First-principles data

According to r²SCAN, TbFe4Si2 (space group Pnnm, no. 58) (remark: 4f moments left out) has a magnetic moment of 1.32 μB per atom.
According to SevenNet-0 (machine-learned potential), ZnCaBaSb<sub>2</sub> (space group Cmc2<sub>1</sub>) has a formation energy of -0.89 eV atom⁻¹.
At the r²SCAN level, Y2Au3In (space group Fmmm) shows a theoretical band gap of 0.00 eV.
According to r²SCAN+rVV10, P-4m2 Si<sub>3</sub>Ge(210) [diamond structure (310)] with an I-42d CdSiAs<sub>2</sub>(110) overlayer has an interface separation energy of 1.80 J m⁻², a minimum distance across the interface d<sub>min</sub> of 2.35 Å and a potential step due to the interface dipole of -0.274 eV.